Computed values

Within r2SCAN+U, Y2FeAlO6 [P21/c, monoclinic] (at 600 K) is found to have a cubic forces at classical thermal displacements percent of harmonic of 18, a four phonon percent of heat carrying phonons scattering of 9 and a tunnelling percent of conductivity of 20.

Within r2SCAN, Nd2O2(O2) [C2/m] (at 300 K) is found to have a cubic forces at classical thermal displacements percent of harmonic of 18, a four phonon percent of heat carrying phonons scattering of 5 and a tunnelling percent of conductivity of 1.